Calculated properties

1. Nd3CuSnS7 (P63): r²SCAN stiffness coefficient c11 112 GPa, stiffness coefficient c12 36.4 GPa, stiffness coefficient c13 50.5 GPa, stiffness coefficient c33 52.3 GPa, stiffness coefficient c44 33.5 GPa
2. CdInPSe (R3m), Cr on In's site, in the growth that favours it most: r2SCAN+rVV10 with HSE06 band edges (remark: further charges may be stable) formation energy at the VBM for charge state +1 1.26 eV, formation energy at the VBM for charge state 0 1.68 eV, formation energy at the VBM for charge state -1 2.94 eV, formation energy at the VBM for charge state -2 4.93 eV
3. Ca2Ag2Zn3 (C2/m): r²SCAN number of electrons in occupied 4d states per Ag atom 9.9, barycentre of the filled part of the Ag 4d band referenced to the Fermi energy -5.21 eV, number of electrons in occupied 3d states per Zn atom 10, barycentre of the filled part of the Zn 3d band referenced to the Fermi energy -7.44 eV
4. BiNbReO6 (R3): HSE net magnetization 0.00 μB per atom